r²SCAN with HSE06 band edges gives Sb on GaP(001) (remark: this method failed a lab check: a barrier's change between two contacts on one III–V crystal; this method failed a lab check: a barrier's change between two nitrides or other such compounds on Si or Ge) an n-type SBH of 1.35 eV and a p-type SBH of 0.89 eV.
r²SCAN+rVV10 with HSE06 band edges predicts that hexagonal Ti2GaN(0001) on rhombohedral neodymium aluminate (10-11) (remark: this method failed a lab check: a barrier's change between two metals on one substrate; 4f levels left out) has an n-type SBH of 1.62 eV and a p-type SBH of 4.06 eV.
r²SCAN+rVV10 with HSE06 band edges gives I4/mmm ZrAl3(001) on P21/c Ag2SiS3(001) (remark: this method failed a lab check: a barrier's change between two metals on one substrate) an n-type SBH of 0.465 eV and a p-type SBH of 2.04 eV.
r²SCAN+rVV10 with HSE06 band edges predicts that monoclinic Cu6Sn5(110) on cubic calcium selenide (100) (remark: this method failed a lab check: a barrier's change between two metals on one substrate) has an n-type SBH of 0.912 eV and a p-type SBH of 1.93 eV.
r²SCAN+rVV10 with HSE06 band edges gives monolayer HfSe2 on Sn(100) (remark: this method failed a lab check: a barrier's change between two contacts, against spectra) an n-type SBH of 0.231 eV and a p-type SBH of 0.905 eV.
r²SCAN+rVV10 with HSE06 band edges predicts that cubic Cu3Au(100) on cubic terbium nitride (100) (remark: this method failed a lab check: a barrier's change between two metals on one substrate; 4f levels left out) has an n-type SBH of -0.239 eV and a p-type SBH of 0.968 eV.
r²SCAN with HSE06 band edges predicts that Nb3Sn on F-terminated diamond(110) (remark: this method failed its lab check) has an n-type SBH of 0.36 eV and a p-type SBH of 4.93 eV.
r²SCAN+rVV10 with HSE06 band edges gives tetragonal ditantalum boride (001) on tetragonal praseodymium oxybromide (001) (remark: this method failed a lab check: a barrier's change between two metals on one substrate; 4f levels left out) an n-type SBH of 1.14 eV and a p-type SBH of 4.23 eV.